compound	functional	remark	result
amorphous Sn80Zn20 oxide	r2SCAN+rVV10	a learned potential made the glass	mean Born charge of O -2.08 e; mean Born charge of Sn 4.10 e; mean Born charge of Zn 2.27 e
amorphous germanium-arsenic-tellurium-selenium (32 at.% Ge, 12 at.% As, 28 at.% Te and 28 at.% Se)	r2SCAN+rVV10	a learned potential made the glass	mean Born charge of As 0.50 e; mean Born charge of Ge 2.14 e; mean Born charge of Se -1.67 e; mean Born charge of Te -0.91 e